Simulation summary

At the MVS level, Zn substituting for Cu in TiCu3 in P63/mmc (1 in 18) shows a density of states within about 0.4 eV of the Fermi level of 0.843 states/eV per atom.

According to TPSS, Zr3IrRhNiAl3 in P-6 has a density of states within about 0.2 eV of the Fermi level of 0.483 states/eV per atom.

According to r2SCAN, Ba2Zn3Sb2O2 in I4/mmm has an interband ε2 (0.5 eV) of 1.5, an interband ε2 (0.75 eV) of 1.1, an interband ε2 (1 eV) of 0.85, an interband ε2 (1.25 eV) of 1.2, an interband ε2 (1.5 eV) of 1.5 and an interband ε2 (2 eV) of 2.4.

At the RPBE level, diamond-cubic Ge in Fd-3m shows an elastic constant C33 of 98.0 GPa, an elastic constant C44 of 53.4 GPa and an elastic constant C66 of 53.4 GPa. As measured, Ge (Fd-3m) has a C44 of 68 GPa (cubic).